compound; space group; functional; remark; result
BeS; No. 160; DFT-r2SCAN; signs depend on the cell's orientation; "r33^ion 0.84 pm/V; r22^ion 0.46 pm/V; r13^ion -0.40 pm/V; r51^ion -0.40 pm/V"
Ba8In8O19; Cm; DFT-r2SCAN; signs depend on the cell's orientation; "r13^ion -1.23 pm/V; r33^ion -1.39 pm/V; r51^ion -1.22 pm/V; r21^ion 1.23 pm/V; r31^ion -1.20 pm/V; r23^ion 1.03 pm/V"
LiYB4H16; No. 111; r2SCAN and r2SCAN+rVV10; signs depend on the cell's orientation; "r41^ion -1.10 pm/V; r63^ion -0.34 pm/V"
Pb2TiO7Se2ClF; No. 4; DFT-r2SCAN; signs depend on the cell's orientation; "r22^ion -15.6 pm/V; r32^ion -5.47 pm/V; r12^ion -2.72 pm/V; r52^ion 1.34 pm/V; r43^ion -0.93 pm/V; r41^ion 0.79 pm/V"